Calculated properties

HSE06 + SOC predicts that the Al0.875Ga0.125N/Al0.5625Ga0.4375N interface on a (0001) AlN substrate (remark: this method failed a lab check: barrier for holes) has a valence-band offset (Al0.875Ga0.125N minus Al0.5625Ga0.4375N) of -0.301 eV.

r²SCAN predicts that WO3 (tungstic oxide) [Pnma] has an EFG tensor eigenvalue Vzz for W of -0.61 ×10²¹ V/m² and a tungsten electric field gradient (EFG) asymmetry parameter of 0.87.

HSE gives Na15Pb4 [I-43d] a magnitude of the largest Pb magnetic moment within atomic spheres of 0.11 μB.

revPBE gives hcp zinc metal (remark: the same as without the splitting, since it has no polar mode) a highest zone-centre mode frequency (LO/TO splitting included) of 132 1/cm.

r²SCAN predicts that Cu2CdSnSe2S2 [C2] has an elastic tensor component C44 of 34.6 GPa, an elastic tensor component C55 of 20.8 GPa, an elastic tensor component C66 of 33.9 GPa, an elastic tensor component C15 of -8.7 GPa, an elastic tensor component C25 of -0.3 GPa and an elastic tensor component C35 of 7.9 GPa.

HSE predicts that the (100) surface of LaRhPdSi2 [I-4m2] (8.3 Å slab) has a density of states within about 0.2 eV of the Fermi energy of 0.379 states/eV per atom.

r²SCAN predicts that La8O8Te3Se [P4/mmm] (300 K) has a lattice heat conductivity of 6.0 W/(m K), a phonon thermal conductivity of the isotopically pure crystal of 6.1 W/(m K), a lattice contribution to the thermal conductivity with 100 nm grains of 4.7 W/(m K), a lattice thermal diffusivity αL of 3.6 mm²/s, a ρc_v of 1.67 MJ/(m³ K) and an anharmonic linewidth/frequency (heat-capacity-weighted, %) of 1.9.

r²SCAN predicts that RaHf(PO4)2 [C2/m] has an E_hull of 0.0 meV atom⁻¹, an E_coh per atom of 6.20 eV atom⁻¹, a density ρ of 5.32 g/cm³ and a formation enthalpy with spin-orbit coupling of -3.088 eV atom⁻¹.

r²SCAN predicts that SrCa2Pd8Pt [R-3m] has a real dielectric function ε1(633 nm) of -7.7 and a dielectric loss factor ε″ at 633 nm wavelength of 21.

r²SCAN+rVV10 gives C10H12N8S2Zn [C2/c] a hydrostatic pressure coefficient of the energy gap of -41.8 meV/GPa, a calculated band gap volume deformation potential of 0.43 eV, a calculated rate of change of the minimum vertical gap with the natural logarithm of volume of 0.46 eV and an inverse volume compressibility of 10.4 GPa.

DSH gives C3IN [P21/m] a calculated lowest direct bandgap of 5.756 eV.

HSE06 + SOC predicts that electron transport in Cu2CdGeSe4 (copper cadmium germanium selenide) [Pc] has a maximum PF/τ at room temperature with a Seebeck coefficient of at least 100 μV/K in magnitude of 1.2 ×10¹⁰ W/(m K² s) and a maximum PF/τ at 600 K with a Seebeck coefficient of at least 100 μV/K in magnitude of 3.4 ×10¹⁰ W/(m K² s).

r²SCAN predicts that Mg4Pd5Sn6 [R3m] has a ΔHf of -0.52 eV atom⁻¹.

HSE06 + SOC gives hole transport in rhombohedral bismuth iodide [R-3] a thermoelectric power at 600 K and a carrier density of 1e+18 cm⁻³ of 724 μV K⁻¹, a thermoelectric power at 600 K and a carrier density of 1e+19 cm⁻³ of 526 μV K⁻¹, a thermoelectric power at 600 K and a carrier density of 1e+20 cm⁻³ of 327 μV K⁻¹ and a thermoelectric power at 600 K and a carrier density of 1e+21 cm⁻³ of 128 μV K⁻¹.

r²SCAN+rVV10 gives MoAu5P4 [P-1] a mean atomic volume of 17.1 Å3/atom.

r²SCAN gives Ga8SbAs7 [F-43m] a specific heat (300 K) of 0.311 kJ/(kg K).

r²SCAN predicts that IrPt2Ag [R-3m] has an EFG tensor eigenvalue Vzz for Ag of -3.97 ×10²¹ V/m² and a silver electric field gradient (EFG) asymmetry parameter of 0.00.

r²SCAN+rVV10 predicts that K3SbH2 [P4mm] has a mean atomic volume of 26.4 Å3/atom.

r²SCAN predicts that Co19Ir5 [P-3m1] has a net spin moment of 1.77 μB per atom.

DD-RSH-CAM gives Li replacing Sr (Li(Sr)) in SrMg2As2 [P-3m1] a (0/−1) charge transition level above the VBM of 0.05 eV and a (0/−1) charge transition level below the CBM of 2.09 eV.

r²SCAN predicts that the complex formed by N replacing As and O replacing As (N(As)–O(As)) in GaAs (gallium(III) arsenide) has an E_bind for (N(As)–O(As))^+1 formed from N(As)^0 + O(As)^+1 (positive = bound) of 0.22 eV.

r²SCAN+rVV10 gives the (010) surface of CsSmMnSe3 [Cmcm] (Cs termination above 2 Se) a surface relaxation Δz of the outer Cs atoms (relative to the slab center, outward positive) of -0.34 Å.

r²SCAN predicts that NiB3 [Imma] has a mean atomic volume of 8.0 Å3/atom.

r²SCAN+rVV10 shifted to the HSE06 gap predicts that CsLaPo2 [R-3m] has a calculated excess of the optical onset over the energy gap of 0.59 eV, an optical absorption edge at 10 μm⁻¹ (direct transitions only) of 2.61 eV, a direct contribution to the absorption coefficient at 589 nm of 0.00 per μm and an ideal solar conversion efficiency of a 0.5 micron thick PV cell without phonon-assisted absorption of 8.9 %.